With r2SCAN meta-GGA, we obtain for Ag2GeS3 (Cmc2_1, No. 36) a band center of the strongest IR absorption of 414 cm^-1, an integrated intensity of the strongest infrared absorption band of 351 km/mol, an IR intensity summed over all modes of 1532 km/mol and an ω_LO,max of 438 cm^-1.

Calculations on Cu2InGaS4 (I-4, No. 82) with r2SCAN meta-GGA yield a band center of the strongest IR absorption of 305 cm^-1, an integrated intensity of the strongest infrared absorption band of 546 km/mol, an IR intensity summed over all modes of 1914 km/mol and an ω_LO,max of 365 cm^-1.

Calculations on Cs2SnSe3 (C2/m, No. 12) with r²SCAN+rVV10 and r²SCAN yield a band center of the strongest IR absorption of 227 cm^-1, an integrated intensity of the strongest infrared absorption band of 144 km/mol, an IR intensity summed over all modes of 590 km/mol and an ω_LO,max of 283 cm^-1.

With r2SCAN meta-GGA, we obtain for HgBeSe2 (Pna2_1, No. 33) a band center of the strongest IR absorption of 456 cm^-1, an integrated intensity of the strongest infrared absorption band of 286 km/mol, an IR intensity summed over all modes of 1490 km/mol and an ω_LO,max of 511 cm^-1.